Simulation summary

r²SCAN gives Y3CBi [P4/mbm] a (ρλ)_max (worst transport axis) of 20.6 ×10⁻¹⁶ Ω m².

r²SCAN shifted to the HSE06 gap predicts that RbTlMgF4 [I4mm] has an index of refraction at 589 nm for light polarized perpendicular to the c-axis of 1.68 and a n (E ∥ c, λ = 589 nm) of 1.65.

r²SCAN predicts that palladium silicide [P4/nmm] has a reflectivity at 450 nm of 47 %, a reflectivity at 550 nm of 56 %, a reflectivity at 633 nm of 60 % and a reflectivity at 650 nm of 60 %.

HSEsol predicts that C6H3Cl3 [C2/c] (external pressure of 3 GPa) has a computed electronic band gap of 4.21 eV.

r²SCAN+rVV10 predicts that ThO2(110) deposited on tetragonal BaTiO3(110) has a work of separation W_sep of 1.45 J/m2, a minimum atom–atom distance between film and substrate of 2.33 angstrom and a dipole-induced potential shift at the interface of -1.12 eV.

r²SCAN+rVV10 predicts that BaAu2BiSb [P2_1/m] has a density of states at the Fermi level of 0.34 per eV per atom.

r²SCAN gives Sc3As [Cmcm] a density of states at the Fermi level of 0.75 per eV per atom.

r²SCAN gives ThCo2Si2 [I4/mmm] a modulus of the Co atomic spin moment with SO coupling of 0.79 μ_B and a net spin magnetic moment including spin–orbit interaction of 1.38 μB per formula unit.

r²SCAN+rVV10 gives Ba2CrS3 [Pnma] an average frequency weighted by the Ba partial VDOS of 88 cm-1, an average frequency weighted by the Cr partial VDOS of 179 cm-1 and an average frequency weighted by the S partial VDOS of 194 cm-1.

r²SCAN gives SrYCuSi3 [Fmmm] an average Bader volume of Sr of 17.8 Å3, an average Bader volume of Y of 16.8 Å3, an average Bader volume of Cu of 18.9 Å3 and an average Bader volume of Si of 23.0 Å3.

r²SCAN+U gives Na3Co5O10 [Cm] an effective electron mass at 17° to the [101] direction of 13 m₀ and an effective electron mass at 8° to the [10−1] direction of 40 m₀.

r²SCAN gives BaAg35 [P-6m2] a calculated density of 10.00 g/cm³, an energy relative to competing phases of 62 meV/atom, an E_coh of 2.81 eV atom⁻¹ and a DOS at EF of 0.27 per eV per atom.

r²SCAN gives Ca7Tl2PbN2 [Cmmm] a heat of formation of -0.84 eV atom⁻¹.

r²SCAN gives Pd8Al2Sb [C2/m] an interband ε2 averaged over 800–2500 nm of 34.

r²SCAN+rVV10 gives NaTlI2 [R-3m] an EFG tensor eigenvalue Vzz for I of 2.71 ×10²¹ V/m², a (Vxx − Vyy)/Vzz at the I site of 0.00, a magnitude of e²qQ/h at the I site of 45.1 MHz and a maximum iodine nuclear quadrupole resonance (NQR) frequency of 13.5 MHz.

r²SCAN predicts that Li2Pd(IO3)6 [P3] has a computed electronic band gap of 1.80 eV.

r²SCAN gives Tm3Ir [Pnma] a real part of the dielectric constant at a wavelength of 633 nm of -0.17 and an imaginary part of the relative permittivity at 633 nm of 18.

r²SCAN+U gives Cu2Cd(SeO3)2Cl2 [C2/c] an EFG tensor eigenvalue Vzz for Cu of -16.5 ×10²¹ V/m², a (Vxx − Vyy)/Vzz at the Cu site of 0.13, a magnitude of e²qQ/h at the Cu site of 88.0 MHz, a maximum copper nuclear quadrupole resonance (NQR) frequency of 44.1 MHz, an EFG tensor eigenvalue Vzz for Cd of -3.57 ×10²¹ V/m² and a (Vxx − Vyy)/Vzz at the Cd site of 0.35.

HSE06 predicts that ScLiZnAl [F-43m] has a min. optical phonon freq. at Γ (imag. as negative) of 199.1 cm-1.

PET-MAD-S 1.6 (machine-learned potential) predicts that a Pd_Bi^{×} center in Bi2Pd [Fm-3m] (palladium-rich, 24 atoms/cell) has a defect formation energy of -0.18 eV.

r²SCAN predicts that PdPt2P [Cmcm] has an unscreened free-carrier plasma energy ħω_p of 4.79 eV, a minimum unscreened ħω_p over polarizations of 3.97 eV, a lowest bulk plasmon energy of 20.37 eV, a localised surface plasmon Q factor (−ε1/ε2) for 633 nm light of 0.05, an αs (opaque sample) of 43 % and a light transmittance τv of a 10 nm layer of 23 %.

r²SCAN predicts that Ba4SrRu3O12 [P6_3mc] has a depth of the other spin channel's band edge below the valence band maximum of 0.20 eV and an energy separation between the spin-up and spin-down conduction band minima of 0.06 eV.

r²SCAN+U predicts that GaCrMoO6 [P42nm] has a K/G of 2.08, a longitudinal wave speed cL of 8.07 km s⁻¹, a transverse sound velocity of 4.37 km s⁻¹, a Debye-averaged speed of sound of 4.87 km s⁻¹, a θ_Debye of 666 K and a theoretical minimum κL of 2.0 W/mK.

r²SCAN gives YAu2Ga [P63/mmc] an unscreened free-carrier plasma energy ħω_p of 4.98 eV, a minimum unscreened ħω_p over polarizations of 3.91 eV, a lowest bulk plasmon energy of 12.64 eV, a localised surface plasmon Q factor (−ε1/ε2) for 633 nm light of 0.23, an αs (opaque sample) of 39 % and a light transmittance τv of a 10 nm layer of 39 %.

r²SCAN+rVV10 predicts that scandium monotelluride [Fm-3m] has an unscreened free-carrier plasma energy ħω_p of 5.18 eV, a lowest bulk plasmon energy of 16.66 eV, a localised surface plasmon Q factor (−ε1/ε2) for 633 nm light of 0.20, an αs (opaque sample) of 50 %, a light transmittance τv of a 10 nm layer of 79 % and an interband ε2 averaged over 800–2500 nm of 5.3.

r²SCAN+SOC gives Ge3As2Se6 [R-3m] (remark: The undoped crystal's own electrons and holes change the coefficient by 10 μV/K or more up to 10¹⁹ per cm³ at 600 K and up to 10²⁰ at 900 K, and the second set's often at heavier doping and lower temperature too. Those values hang on the gap, and on giving electrons and holes the same relaxation time. r2SCAN usually makes a gap too narrow. HSE06 gives these bands a gap of 0.54 eV) a Seebeck coefficient S (undoped, DOS scattering, 300 K) of 137 μV K⁻¹, a Seebeck coefficient S (undoped, DOS scattering, 600 K) of 79 μV K⁻¹ and a Seebeck coefficient S (undoped, DOS scattering, 900 K) of 15 μV K⁻¹.

r²SCAN+SOC gives free carriers (electrons) in AuAlTe [C2/m] (remark: The undoped crystal's own electrons and holes change the coefficient by 10 μV/K or more up to 10²¹ per cm³ at 300 K, up to 10²¹ at 600 K and up to 10²¹ at 900 K, and the second set's often at heavier doping and lower temperature too. Those values hang on the overlap, and on giving electrons and holes the same relaxation time. r2SCAN can close a real gap. HSE06 gives these bands no gap) an absolute Seebeck coefficient S(T = 300 K) at doping level N = 1e+18 cm⁻³ of -8 μV K⁻¹, an absolute Seebeck coefficient S(T = 300 K) at doping level N = 1e+19 cm⁻³ of -9 μV K⁻¹, an absolute Seebeck coefficient S(T = 300 K) at doping level N = 1e+20 cm⁻³ of -13 μV K⁻¹ and an absolute Seebeck coefficient S(T = 300 K) at doping level N = 1e+21 cm⁻³ of -25 μV K⁻¹.

r²SCAN+SOC predicts that Fr2LiGa3F12 [R-3m] has a r2SCAN band gap with spin-orbit coupling of 6.47 eV.

r²SCAN+D3(BJ) predicts that Sb2SeTe2 [P-1] (remark: doubtful: the gap is so narrow that the bands may be inverted) has a directional harmonic mean hole mass ⟨1/mh*⟩⁻¹ of 0.106 m₀.

r²SCAN+rVV10 gives the (110) Y2MnSe4 surface [Fd-3m] (outermost layer half a plane of YSe2, subsurface YMnSe2, from the bulk band edges) a valence band maximum below the vacuum level of 6.28 eV.

r²SCAN predicts that CrB-type scandium monosilicide has a phonon energy at 50% accumulation of the 77 K electrical resistivity of 23 meV.

r²SCAN predicts that SrRh4Ga6 [P-6m2] has a spectral extent of optical hyperbolicity of 0.00 eV and an interband ε2 averaged over 800–2500 nm of 55.